Formula, Symmetry, Theory, Result
lanthanum iron garnet (La₃Fe₅O₁₂), -, r2SCAN, G-modulus 68 GPa; Young's modulus (Y) 177 GPa
orthorhombic CaHfO₃, -, r²SCAN+rVV10, G-modulus 102 GPa; Young's modulus (Y) 256 GPa
monoclinic Sc₆SbS₅, C2/m, r2SCAN, G-modulus 55.0 GPa; Young's modulus (Y) 139 GPa; Poisson ratio (ν) 0.26; density 4.03 g cm⁻³; inverse volume compressibility 96.5 GPa; universal anisotropy factor A_U 1.1
tetragonal Mg₂Au₃In, P4/mmm, r2SCAN, G-modulus 11.8 GPa; Young's modulus (Y) 33.9 GPa; Poisson ratio (ν) 0.43; density 11.3 g cm⁻³; inverse volume compressibility 86.3 GPa; universal anisotropy factor A_U 1.5
orthorhombic CeNi₄Si, Cmmm, r2SCAN, G-modulus 66.8 GPa; Young's modulus (Y) 177 GPa; Poisson ratio (ν) 0.33; density 8.25 g cm⁻³; inverse volume compressibility 168 GPa; universal anisotropy factor A_U 0.30
Hf9C8O2, R-3m, r²SCAN+rVV10, G-modulus 161 GPa; Young's modulus (Y) 391 GPa
CaGa2O4, Pna21, r2SCAN, G-modulus 41 GPa; Young's modulus (Y) 107 GPa
hexagonal CaPd₃Zn₂, P6/mmm, r2SCAN, G-modulus 50.2 GPa; Young's modulus (Y) 131 GPa; Poisson ratio (ν) 0.30; density 7.69 g cm⁻³; inverse volume compressibility 109 GPa; universal anisotropy factor A_U 0.06